Simulation summary

1. orthorhombic CaMg7Ag5 (space group Imm2): r²SCAN PDOS(EF) of calcium 3d orbitals per eV per atom of Ca 0.68, PDOS(EF) of silver 4d orbitals per eV per atom of Ag 0.029
2. monoclinic CsC4O2N2H3S (space group C2/m): r²SCAN Δa/a (%) per 1% ΔV/V 0.54, relative change in lattice constant b (%) for a volume expansion of 1% 0.06, per cent change in c-axis length for a unit-cell volume change of 1 per cent 0.24
3. skutterudite Sn3Ir2Se3, at 600 kelvin: r²SCAN ω at 50% κph accumulation (100 nm grains) 45 1/cm, ω at 90% κph accumulation (100 nm grains) 91 1/cm
4. triclinic C9H24Cl2N2O (space group P-1): HSE06 calculated smallest direct band-gap energy Eg,dir 6.92 eV, calculated Eg (with SOC) 6.91 eV
5. Sr3GeO5 (space group P4/ncc), Sr vacancy, site 8f at 0.06 0.94 0.25, in the growth that favours it most: r²SCAN with HSE06 band edges ΔEf(q = 0) with the Fermi energy at the VBM 3.77 eV, ΔEf(q = -1) with the Fermi energy at the VBM 3.89 eV, ΔEf(q = -2) with the Fermi energy at the VBM 5.20 eV
6. rhombohedral V2Mn3Co (space group R-3m): GGA-PBEsol density of states N(E) averaged over approximately EF ± 0.2 eV 1.186 states/eV per atom
7. orthorhombic Sr2CuO3 (distrontium cuprate) (space group Immm), +2.4% biaxial strain parallel to (001), zero out-of-plane strain: HSE12 lowest ω_opt(Γ) (< 0 if imaginary) 109.8 1/cm
8. NaCu3Ru4O12 (space group Im-3): r²SCAN+U number of 3d electrons per copper atom in filled states 9.2, EF-referenced center of mass of the occupied Cu 3d partial DOS -4.59 eV, number of 4d electrons per ruthenium atom in filled states 5.9, EF-referenced center of mass of the occupied Ru 4d partial DOS -4.08 eV, number of 2p electrons per oxygen atom in filled states 4.9, EF-referenced center of mass of the occupied O 2p partial DOS -4.83 eV
9. CsRb2VCl6 (space group P21/m): r²SCAN+U+rVV10 mean atoms-in-molecules (AIM) basin volume for Cs 37.3 Å3, mean atoms-in-molecules (AIM) basin volume for Rb 27.9 Å3, mean atoms-in-molecules (AIM) basin volume for V 9.3 Å3, mean atoms-in-molecules (AIM) basin volume for Cl 32.0 Å3
10. monoclinic RbLa2NbO6 (space group C2/m): r²SCAN magnitude of the Nb quadrupole coupling constant 70.5 MHz, highest nuclear quadrupole resonance frequency of niobium 11.8 MHz
11. triclinic Ac4Co3FeO12 (space group P-1): r²SCAN+U shifted to the HSE06 gap calculated E_onset − Eg 0.48 eV, direct absorption edge (α = 10 μm⁻¹) 2.36 eV, 589 nm absorption coefficient due to k-conserving transitions 0.00 per μm, theoretical maximum power conversion efficiency of a 0.5 μm thick solar cell from direct absorption 12.1 %
12. cubic Cd3SbCl3 (space group Pm-3m): r²SCAN calculated energy band gap 0.00 eV
13. triclinic Ce2AuP2O (space group P-1): HSE06 calculated energy band gap 0.37 eV
14. cubic Li2S(110)/tetragonal ZnSnAs2(110) junction: r²SCAN+rVV10 with HSE06 band edges valence-band offset (Li2S minus ZnSnAs2) -2.43 eV, conduction-band offset (Li2S minus ZnSnAs2) 1.25 eV
15. orthorhombic RbSiH5 (space group Ima2): r²SCAN shifted to the HSE06 gap refractive index for 589 nm light polarised parallel to the a-axis 1.75, refractive index at 589 nm for light polarized along b 1.80, c-axis refractive index at 589 nm 1.87
16. orthorhombic MoO3 (molybdenum trioxide) (space group Pna21), Vac(Mo) center: r²SCAN with HSE06 band edges (remark: further charges may be stable) number of unpaired electrons (q = +2) 0.00, number of unpaired electrons (q = +1) 1, number of unpaired electrons (q = 0) 0.00, number of unpaired electrons (q = -2) 2, number of unpaired electrons (q = -6) 0.00
17. orthorhombic Ce3B2N4 (space group Immm): r²SCAN interband ε2 at 3 eV 7.3, interband ε2 at 5 eV 4.8
18. cubic SrGeF6 (strontium hexafluorogermanate) (space group Fm-3m): r²SCAN electron effective mass mn* (density of states) 0.64 m_e, effective density of states for electrons at T = 300 K 1.3e+19 per cm³, E_CB2 − E_CB1 3.01 eV, hole effective mass 8.8 m_e, DOS effective mass m*_DOS (holes) 28 m_e, valence-band effective DOS at 300 K 3.7e+21 per cm³
19. monoclinic CuZn2IrO6 (space group P21/c): r²SCAN shifted to the HSE06 gap calculated E_onset − Eg 0.05 eV, direct absorption edge (α = 10 μm⁻¹) 1.46 eV, 589 nm absorption coefficient due to k-conserving transitions 41 per μm, theoretical maximum power conversion efficiency of a 0.5 μm thick solar cell from direct absorption 31.5 %
20. tetragonal Pt5Zn (space group P4/mmm): AM05 (remark: doubtful: it includes the strain energy of another functional's geometry) E_form -0.18 eV per atom
21. La2GeWO8 (space group I-4): r²SCAN (remark: elastically unstable) elastic stiffness C11 181 GPa, elastic stiffness C12 142 GPa, elastic stiffness C13 92.4 GPa, elastic stiffness C33 188 GPa, elastic stiffness C44 17.4 GPa, elastic stiffness C66 17.9 GPa
22. tetragonal Sc2TaAl9 (space group P4/mmm): r²SCAN avg. Im ε_inter for λ from 800 to 2500 nm 35
23. NaCmCl4 (space group P-1): r²SCAN+rVV10 abs(ms) on Cm (SOC) 6.47 μ_B
24. rhombohedral BaCaRu2O8 (space group R-3): r²SCAN shifted to the HSE06 gap ordinary refractive index at 589 nm 2.21, c-axis refractive index at 589 nm 2.20
25. rhombohedral IrCo2NiGa4 (space group R-3m), (11-20) slab, film 4.1 angstroms in thickness: HSE06 (remark: doubtful) spin polarization P close to the Fermi level 13.97 %
26. V5Ge (space group Cmmm): r²SCAN elastic stiffness C11 324 GPa, elastic stiffness C12 135 GPa, elastic stiffness C13 118 GPa, elastic stiffness C22 260 GPa, elastic stiffness C23 141 GPa, elastic stiffness C33 315 GPa
27. β-NaFeO2-type zinc germanium nitride, N(i) center, assuming phase equilibrium with the bulk decomposition products: r²SCAN with HSE06 band edges ΔEf(q = +3) with the Fermi energy at the VBM 3.09 eV, ΔEf(q = +2) with the Fermi energy at the VBM 2.59 eV, ΔEf(q = +1) with the Fermi energy at the VBM 3.53 eV, ΔEf(q = 0) with the Fermi energy at the VBM 5.17 eV, ΔEf(q = -1) with the Fermi energy at the VBM 7.91 eV
28. tetragonal La2Rh4Si4ON (space group P4/mmm), 1/1 superlattice: SevenNet-l3i5 (machine-learned potential) atomic volume 16.4 Å³/atom
29. monoclinic Ca(SCN)2 (calcium thiocyanate) (space group C2/c), H(i) center: DD-RSH-CAM (1+/1-) CTL above the VBM 2.92 eV, (1+/1-) CTL below the CBM 3.01 eV
30. trigonal Ge6SSe3Te2 (space group P3m1), under biaxial strain of +3% in the (0001) plane: GGA-PBEsol (remark: doubtful: the gap is so narrow that the bands may be inverted) harmonic mean of the directional hole effective masses 0.144 m_e
31. rhombohedral Sc4InAl2N7 (space group R3m): GGA-PBEsol me* 0.45 m_e
32. tetragonal AgCd2AlO4 (space group I-42m), In(Cd) center, assuming phase equilibrium with the bulk decomposition products: r²SCAN with HSE06 band edges defect formation energy with EF halfway between the VBM and CBM -0.27 eV